DFT results

1. Bi6TeO12 in R-3, neutral Bi vacancy, Bi-rich: r²SCAN unrelaxed formation energy 8.05 eV, change of net moment 1 μB
2. Zr2AlC MAX phase in #194, neutral Zr vacancy defect (Vac_Zr), zirconium-rich environment: r²SCAN unrelaxed formation energy 6.20 eV
3. Cu2Cr3HfS8 in #53, neutral Cu vacancy defect (Vac_Cu), copper-rich environment: r²SCAN unrelaxed formation energy 1.60 eV, change of net moment -0.9 μB
4. MgCdGe2P4 in I-4, neutral P vacancy, P-rich: r²SCAN unrelaxed formation energy 2.62 eV, change of net moment 1 μB